{"formula": "TaNb2Tc3", "sg": "P4/mmm", "xc": "DFT (r2SCAN)", "theoretical E_g^SOC [eV]": 0.00}
{"formula": "Mg₀.₃₅₇Cd₀.₆₄₃SiAs₂", "sg": "I-42d", "case": "random-alloy phase", "xc": "hybrid DFT (HSE06)", "theoretical E_g^SOC [eV]": 1.73}
{"formula": "Ce₂HfVN₅", "sg": "Cmc2₁", "xc": "DFT (r2SCAN)", "theoretical E_g^SOC [eV]": 0.00}
{"formula": "Ni₂PtSe₆", "sg": "C2/m", "xc": "r2SCAN+rVV10", "theoretical E_g^SOC [eV]": 0.00}
{"formula": "Sr₃La₃ScTe₈", "sg": "R-3m", "xc": "r2SCAN+rVV10", "theoretical E_g^SOC [eV]": 0.00}
{"formula": "Y₀.₆₅La₀.₃₅NbO₄", "sg": "C2/c", "case": "random-alloy phase", "xc": "hybrid DFT (HSE06)", "theoretical E_g^SOC [eV]": 5.26, "theoretical smallest direct gap [eV]": 5.37, "theoretical bowing constant of the band gap [eV]": 0.10}
{"formula": "La₅PtAu₂", "sg": "Pbam", "xc": "DFT (r2SCAN)", "theoretical E_g^SOC [eV]": 0.00}
{"formula": "hexagonal Bi₂Ge₂Te₅", "xc": "hybrid DFT (HSE06)", "theoretical E_g^SOC [eV]": 0.00}
{"formula": "La4Ru2Au", "sg": "Cc", "xc": "DFT (r2SCAN)", "theoretical E_g^SOC [eV]": 0.00}
{"formula": "Cs₃LiU₂Se₆", "sg": "C2/m", "xc": "r2SCAN+rVV10", "theoretical E_g^SOC [eV]": 0.10}
{"formula": "Sr₀.₁Ca₀.₉MoO₄", "sg": "I4₁/a", "case": "random-alloy phase", "xc": "hybrid DFT (HSE06)", "theoretical E_g^SOC [eV]": 4.92, "theoretical bowing constant of the band gap [eV]": 0.07}
{"formula": "NiFeTa₄O₁₂", "sg": "Cmmm", "xc": "hybrid DFT (HSE06)", "theoretical E_g^SOC [eV]": 2.51}
{"formula": "SmAu₂Si₂", "sg": "I4/mmm", "xc": "DFT (r2SCAN)", "remark": "4f levels left out", "theoretical E_g^SOC [eV]": 0.00}
{"formula": "Sr₂Ir₄InGe₃", "sg": "P-4m2", "xc": "DFT (r2SCAN)", "theoretical E_g^SOC [eV]": 0.00}
{"formula": "BiInS₂", "sg": "C2/m", "xc": "hybrid DFT (HSE06)", "theoretical E_g^SOC [eV]": 0.00}
{"formula": "FePt4", "sg": "I4/m", "xc": "DFT (r2SCAN)", "theoretical E_g^SOC [eV]": 0.00}